First-principles data

tetragonal VCuAg₂Te₄ (P4̄2m); r2SCAN and r2SCAN+rVV10 (remark: signs depend on the cell's orientation); ionic contribution to the clamped EO tensor element r41 0.79 pm/V; ionic contribution to the clamped EO tensor element r63 0.18 pm/V
monoclinic Ba₂Si₃O₈ (dibarium trisilicate) (P2₁); DFT (r2SCAN) (remark: signs depend on the cell's orientation); ionic contribution to the clamped EO tensor element r22 -0.15 pm/V; ionic contribution to the clamped EO tensor element r63 0.13 pm/V; ionic contribution to the clamped EO tensor element r43 0.09 pm/V; ionic contribution to the clamped EO tensor element r41 0.10 pm/V; ionic contribution to the clamped EO tensor element r12 0.05 pm/V; ionic contribution to the clamped EO tensor element r61 -0.02 pm/V
Zn3Te2Se (Cc); r2SCAN and r2SCAN+rVV10 (remark: signs depend on the cell's orientation); ionic contribution to the clamped EO tensor element r33 0.20 pm/V; ionic contribution to the clamped EO tensor element r21 0.11 pm/V; ionic contribution to the clamped EO tensor element r62 0.12 pm/V; ionic contribution to the clamped EO tensor element r11 -0.13 pm/V; ionic contribution to the clamped EO tensor element r42 -0.08 pm/V; ionic contribution to the clamped EO tensor element r51 -0.09 pm/V
Zn3BeS4 (P-43m); DFT (r2SCAN) (remark: signs depend on the cell's orientation); ionic contribution to the clamped EO tensor element r41 -0.22 pm/V
austinite (calcium zinc arsenate hydroxide); DFT (r2SCAN) (remark: signs depend on the cell's orientation); ionic contribution to the clamped EO tensor element r41 -0.06 pm/V; ionic contribution to the clamped EO tensor element r52 -0.08 pm/V; ionic contribution to the clamped EO tensor element r63 -0.10 pm/V
Lu2Ge2O7 (P41212); DFT (r2SCAN) (remark: signs depend on the cell's orientation); ionic contribution to the clamped EO tensor element r41 0.08 pm/V
tetragonal Pr₄Na₅Ge₄O₁₆F (I4̄); DFT (r2SCAN) (remark: signs depend on the cell's orientation); ionic contribution to the clamped EO tensor element r63 0.73 pm/V; ionic contribution to the clamped EO tensor element r13 -0.40 pm/V; ionic contribution to the clamped EO tensor element r51 0.10 pm/V; ionic contribution to the clamped EO tensor element r41 0.24 pm/V